First-principles data

Sr3MgPdO6 [R-3c], at 300 K
functional: r²SCAN
lattice contribution to the thermal conductivity along a within one grain of size 100 nm: 3.4 W/m·K
grain-interior phonon thermal conductivity parallel to b at 100 nm grain size: 3.4 W/m·K
c-axis lattice thermal conductivity of a single 100 nm grain: 5.0 W/m·K

BaY2Te4 [#62], 600 K
functional: r2SCAN+rVV10
lattice contribution to the thermal conductivity along a within one grain of size 100 nm: 0.57 W/m·K
grain-interior phonon thermal conductivity parallel to b at 100 nm grain size: 1.2 W/m·K
c-axis lattice thermal conductivity of a single 100 nm grain: 0.66 W/m·K

Al2SnO4 [#40], 300 K
functional: r²SCAN
lattice contribution to the thermal conductivity along a within one grain of size 100 nm: 3.2 W/m·K
grain-interior phonon thermal conductivity parallel to b at 100 nm grain size: 4.1 W/m·K
c-axis lattice thermal conductivity of a single 100 nm grain: 3.7 W/m·K

CsLuS2 [#194], 300 K
functional: r2SCAN+rVV10
lattice contribution to the thermal conductivity along a within one grain of size 100 nm: 3.6 W/m·K
grain-interior phonon thermal conductivity parallel to b at 100 nm grain size: 3.6 W/m·K
c-axis lattice thermal conductivity of a single 100 nm grain: 1.8 W/m·K

CoSn(BO3)2 [R-3], at 300 K
functional: r2SCAN+U
lattice contribution to the thermal conductivity along a within one grain of size 100 nm: 9.9 W/m·K
grain-interior phonon thermal conductivity parallel to b at 100 nm grain size: 9.9 W/m·K
c-axis lattice thermal conductivity of a single 100 nm grain: 6.7 W/m·K

InSbSe [#6], 300 K
functional: r2SCAN+rVV10
lattice contribution to the thermal conductivity along a within one grain of size 100 nm: 1.2 W/m·K
grain-interior phonon thermal conductivity parallel to b at 100 nm grain size: 4.6 W/m·K
c-axis lattice thermal conductivity of a single 100 nm grain: 0.62 W/m·K

Ga2Te2S [#9], 600 K
functional: r2SCAN+rVV10
lattice contribution to the thermal conductivity along a within one grain of size 100 nm: 0.66 W/m·K
grain-interior phonon thermal conductivity parallel to b at 100 nm grain size: 0.59 W/m·K
c-axis lattice thermal conductivity of a single 100 nm grain: 0.91 W/m·K

SrHfGeO5 [#15], 600 K
functional: r²SCAN
lattice contribution to the thermal conductivity along a within one grain of size 100 nm: 1.5 W/m·K
grain-interior phonon thermal conductivity parallel to b at 100 nm grain size: 1.3 W/m·K
c-axis lattice thermal conductivity of a single 100 nm grain: 1.4 W/m·K

Eu4OBr6 [P63mc], at 300 K
functional: r2SCAN+rVV10
lattice contribution to the thermal conductivity along a within one grain of size 100 nm: 0.56 W/m·K
grain-interior phonon thermal conductivity parallel to b at 100 nm grain size: 0.56 W/m·K
c-axis lattice thermal conductivity of a single 100 nm grain: 0.53 W/m·K

CsTmCoS3 [#63], 600 K
functional: r2SCAN+rVV10
lattice contribution to the thermal conductivity along a within one grain of size 100 nm: 1.7 W/m·K
grain-interior phonon thermal conductivity parallel to b at 100 nm grain size: 0.38 W/m·K
c-axis lattice thermal conductivity of a single 100 nm grain: 1.1 W/m·K

SrAg2O4 [#88], 600 K
functional: r²SCAN
lattice contribution to the thermal conductivity along a within one grain of size 100 nm: 4.4 W/m·K
grain-interior phonon thermal conductivity parallel to b at 100 nm grain size: 4.4 W/m·K
c-axis lattice thermal conductivity of a single 100 nm grain: 5.3 W/m·K

ordered MgTe0.5Se0.5 [#122], 300 K
functional: r2SCAN+rVV10
lattice contribution to the thermal conductivity along a within one grain of size 100 nm: 4.8 W/m·K
grain-interior phonon thermal conductivity parallel to b at 100 nm grain size: 4.8 W/m·K
c-axis lattice thermal conductivity of a single 100 nm grain: 4.5 W/m·K

KPrSiSe4 [#4], 600 K
functional: r2SCAN+rVV10
lattice contribution to the thermal conductivity along a within one grain of size 100 nm: 0.48 W/m·K
grain-interior phonon thermal conductivity parallel to b at 100 nm grain size: 0.46 W/m·K
c-axis lattice thermal conductivity of a single 100 nm grain: 0.28 W/m·K

ZrP2S6 [#84], 300 K
functional: r²SCAN
lattice contribution to the thermal conductivity along a within one grain of size 100 nm: 1.2 W/m·K
grain-interior phonon thermal conductivity parallel to b at 100 nm grain size: 1.2 W/m·K
c-axis lattice thermal conductivity of a single 100 nm grain: 1.4 W/m·K

AuGeAs [C2], at 600 K
functional: r²SCAN
lattice contribution to the thermal conductivity along a within one grain of size 100 nm: 3.7 W/m·K
grain-interior phonon thermal conductivity parallel to b at 100 nm grain size: 5.8 W/m·K
c-axis lattice thermal conductivity of a single 100 nm grain: 6.4 W/m·K

CdAs2O6 [#162], 300 K
functional: r²SCAN
lattice contribution to the thermal conductivity along a within one grain of size 100 nm: 11 W/m·K
grain-interior phonon thermal conductivity parallel to b at 100 nm grain size: 11 W/m·K
c-axis lattice thermal conductivity of a single 100 nm grain: 4.1 W/m·K